First-principles data

According to r²SCAN, Mn2Sn in P63/mmc has a volume of the conventional unit cell (6 atoms) of 106.5 Å³.